With DFT-LDA, we obtain for GaAlAs2 (space group P3m1, no. 156) a unit cell volume of 89.40 Å³ and a number of formula units Z of 1.
With rVV10, we obtain for SnBeS2 (space group P-6m2) a volume of the unit cell (Z = 2) of 197.3 Å³ and a volume per atom of 24.66 Å³.
With r2SCAN meta-GGA, we obtain for SrMgNi2In4 (space group Amm2, no. 38) a unit cell volume of 337.1 Å³ and a number of atoms in the cell of 16.
With r2SCAN meta-GGA, we obtain for K2LiAs (space group Cmcm, no. 63) a unit cell volume of 484.8 Å³, a number of formula units Z of 4 and a volume per atom of 30.30 Å³.
Calculations on LaBiO2I2 (space group P4mm, no. 99) with PBE+D3(BJ) yield a cell volume (Z = 1) of 150.5 Å³.
With DFT (PBEsol), we obtain for Co3RuPd4Si4 (space group I-42m, no. 121) a unit cell volume (24 atoms) of 308.4 Å³.
Calculations on alpha-manganese(II) sulfate with rev-vdW-DF2 yield a unit cell volume of 289.7 Å³ and a number of formula units Z of 4.
Calculations on Cs2Cd3Te4 (space group Ibam, no. 72) with PBE0 yield a unit-cell volume (Z = 4) of 1432 Å³.
With DFT (PBEsol), we obtain for Ni2BiSb (space group P-6m2, no. 187) a conventional cell volume (Z = 1) of 71.44 Å³ and a volume per atom of 17.86 Å³.
Calculations on MgZnSSe (space group P-4m2, no. 115) with DFT (PBEsol) yield a cell volume V of 179.7 Å³ and a number of formula units Z of 2.
With DFT (PBEsol), we obtain for TiZn3 (space group P6_3/mmc, no. 194) a unit cell volume (8 atoms) of 113.3 Å³ and a volume per atom of 14.16 Å³.
Calculations on Y6Pd2LiAg3 (space group I4mm) with BEEF-vdW yield a cell volume (Z = 2) of 568.6 Å³.
With Stillinger-Weber (force field), we obtain for Cd2TeSe (space group P3m1, no. 156) a volume of the unit cell of 123.0 Å³ and a number of formula units Z of 1.
With DFT (PBEsol), we obtain for SrSnS2 (space group P2_1/c, no. 14) a unit cell volume (Z = 4) of 407.0 Å³.
Calculations on titanium (Ti) (space group Fm-3m, no. 225) with AM05 yield a volume of the conventional unit cell of 66.79 Å³ and a number of atoms in the cell of 4.
With DFT (PBEsol), we obtain for K2ZrWO6 (space group P4/mmm, no. 123) a volume of the unit cell of 132.1 Å³, a number of formula units Z of 1 and a volume per atom of 13.21 Å³.